Calculated properties

With DFT (r2SCAN), we obtain for tetragonal AuTiSc2O [P4/mmm, no. 123] an absorptive part of the interband relative permittivity at 0.5 eV of 37, an absorptive part of the interband relative permittivity at 0.75 eV of 32, an absorptive part of the interband relative permittivity at 1 eV of 25, an absorptive part of the interband relative permittivity at 1.25 eV of 21, an absorptive part of the interband relative permittivity at 1.5 eV of 20 and an absorptive part of the interband relative permittivity at 2 eV of 21.
Calculations on tetragonal Cu2PdZr2 [P4/mbm, no. 127] with DFT (r2SCAN) yield an absorptive part of the interband relative permittivity at 0.5 eV of 65, an absorptive part of the interband relative permittivity at 0.75 eV of 38, an absorptive part of the interband relative permittivity at 1 eV of 26, an absorptive part of the interband relative permittivity at 1.25 eV of 16, an absorptive part of the interband relative permittivity at 1.5 eV of 19 and an absorptive part of the interband relative permittivity at 2 eV of 15.
With DFT (r2SCAN), we obtain for tetragonal RhCo2Nb [P4/mmm, no. 123] an absorptive part of the interband relative permittivity at 3 eV of 31 and an absorptive part of the interband relative permittivity at 5 eV of 8.8.
Calculations on monoclinic In2MgBa2 [C2/m, no. 12] with DFT (r2SCAN) yield an absorptive part of the interband relative permittivity at 3 eV of 9.8 and an absorptive part of the interband relative permittivity at 5 eV of 3.8.
Calculations on tetragonal Al2Pd5Ca3 [P4/mbm, no. 127] with DFT (r2SCAN) yield an absorptive part of the interband relative permittivity at 0.5 eV of 70, an absorptive part of the interband relative permittivity at 0.75 eV of 45, an absorptive part of the interband relative permittivity at 1 eV of 32, an absorptive part of the interband relative permittivity at 1.25 eV of 19, an absorptive part of the interband relative permittivity at 1.5 eV of 11 and an absorptive part of the interband relative permittivity at 2 eV of 6.9.
With r²SCAN+rVV10, we obtain for trigonal Y2LaTe3 [P-3m1, no. 164] an absorptive part of the interband relative permittivity at 0.5 eV of 8.5, an absorptive part of the interband relative permittivity at 0.75 eV of 3.4, an absorptive part of the interband relative permittivity at 1 eV of 2.4, an absorptive part of the interband relative permittivity at 1.25 eV of 2.1, an absorptive part of the interband relative permittivity at 1.5 eV of 2.7 and an absorptive part of the interband relative permittivity at 2 eV of 2.8.
Calculations on trigonal Cu2EuCaSb2 [P-3m1, no. 164] with DFT (r2SCAN) yield an absorptive part of the interband relative permittivity at 3 eV of 10 and an absorptive part of the interband relative permittivity at 5 eV of 7.2.
With DFT (r2SCAN), we obtain for monoclinic Ru2Sc3Y2 [C2/m, no. 12] an absorptive part of the interband relative permittivity at 3 eV of 17 and an absorptive part of the interband relative permittivity at 5 eV of 6.0.
With DFT (r2SCAN), we obtain for tetragonal Al4RhRu3 [P4/mmm, no. 123] an absorptive part of the interband relative permittivity at 0.5 eV of 60, an absorptive part of the interband relative permittivity at 0.75 eV of 20, an absorptive part of the interband relative permittivity at 1 eV of 7.9, an absorptive part of the interband relative permittivity at 1.25 eV of 6.2, an absorptive part of the interband relative permittivity at 1.5 eV of 5.6 and an absorptive part of the interband relative permittivity at 2 eV of 5.9.
Calculations on tetragonal Pt6PdIr [P4/mmm, no. 123] with DFT (r2SCAN) yield an absorptive part of the interband relative permittivity at 3 eV of 12 and an absorptive part of the interband relative permittivity at 5 eV of 4.4.
Calculations on tetragonal InRuHf2 [P4/mmm, no. 123] with DFT (r2SCAN) yield an absorptive part of the interband relative permittivity at 0.5 eV of 23, an absorptive part of the interband relative permittivity at 0.75 eV of 21, an absorptive part of the interband relative permittivity at 1 eV of 18, an absorptive part of the interband relative permittivity at 1.25 eV of 20, an absorptive part of the interband relative permittivity at 1.5 eV of 28 and an absorptive part of the interband relative permittivity at 2 eV of 26.
With DFT (r2SCAN), we obtain for Sc2TiRh5Si2 [P4/mbm] an absorptive part of the interband relative permittivity at 3 eV of 17 and an absorptive part of the interband relative permittivity at 5 eV of 11.
With DFT (r2SCAN), we obtain for monoclinic Ga2Pd4Sc3 [C2/m, no. 12] an absorptive part of the interband relative permittivity at 0.5 eV of 71, an absorptive part of the interband relative permittivity at 0.75 eV of 57, an absorptive part of the interband relative permittivity at 1 eV of 41, an absorptive part of the interband relative permittivity at 1.25 eV of 25, an absorptive part of the interband relative permittivity at 1.5 eV of 18 and an absorptive part of the interband relative permittivity at 2 eV of 10.
Calculations on MnAg2Zn4 [Cmmm] with DFT (r2SCAN) yield an absorptive part of the interband relative permittivity at 3 eV of 10 and an absorptive part of the interband relative permittivity at 5 eV of 3.8.
Calculations on orthorhombic InPd [Cmcm, no. 63] with DFT (r2SCAN) yield an absorptive part of the interband relative permittivity at 0.5 eV of 35, an absorptive part of the interband relative permittivity at 0.75 eV of 35, an absorptive part of the interband relative permittivity at 1 eV of 23, an absorptive part of the interband relative permittivity at 1.25 eV of 17, an absorptive part of the interband relative permittivity at 1.5 eV of 12 and an absorptive part of the interband relative permittivity at 2 eV of 5.9.
With DFT (r2SCAN), we obtain for hexagonal SnTa3B2 [P63/mmc, no. 194] an absorptive part of the interband relative permittivity at 3 eV of 15 and an absorptive part of the interband relative permittivity at 5 eV of 14.
Calculations on orthorhombic Rh5Hf3 [Cmmm, no. 65] with DFT (r2SCAN) yield an absorptive part of the interband relative permittivity at 0.5 eV of 59, an absorptive part of the interband relative permittivity at 0.75 eV of 43, an absorptive part of the interband relative permittivity at 1 eV of 32, an absorptive part of the interband relative permittivity at 1.25 eV of 35, an absorptive part of the interband relative permittivity at 1.5 eV of 28 and an absorptive part of the interband relative permittivity at 2 eV of 22.
With DFT (r2SCAN), we obtain for Mg3PdAu4 [P4/mmm] an absorptive part of the interband relative permittivity at 3 eV of 6.8 and an absorptive part of the interband relative permittivity at 5 eV of 3.7.
With DFT (r2SCAN), we obtain for monoclinic Pd8Si2As [C2/m, no. 12] an absorptive part of the interband relative permittivity at 0.5 eV of 51, an absorptive part of the interband relative permittivity at 0.75 eV of 30, an absorptive part of the interband relative permittivity at 1 eV of 26, an absorptive part of the interband relative permittivity at 1.25 eV of 22, an absorptive part of the interband relative permittivity at 1.5 eV of 20 and an absorptive part of the interband relative permittivity at 2 eV of 18.
Calculations on orthorhombic CoMoP2 [Pnma, no. 62] with DFT (r2SCAN) yield an absorptive part of the interband relative permittivity at 3 eV of 17 and an absorptive part of the interband relative permittivity at 5 eV of 15.
Calculations on tetragonal Al2InTi3 [P4/mmm, no. 123] with DFT (r2SCAN) yield an absorptive part of the interband relative permittivity at 3 eV of 13 and an absorptive part of the interband relative permittivity at 5 eV of 12.
Calculations on tetragonal Ni2NbZrGe4 [P4mm, no. 99] with DFT (r2SCAN) yield an absorptive part of the interband relative permittivity at 3 eV of 17 and an absorptive part of the interband relative permittivity at 5 eV of 12.
Calculations on monoclinic Sc6AsSe3S2 [C2/m, no. 12] with DFT (r2SCAN) yield an absorptive part of the interband relative permittivity at 3 eV of 4.3 and an absorptive part of the interband relative permittivity at 5 eV of 8.1.
Calculations on tetragonal RhNiHf4 [I422, no. 97] with DFT (r2SCAN) yield an absorptive part of the interband relative permittivity at 3 eV of 13 and an absorptive part of the interband relative permittivity at 5 eV of 8.8.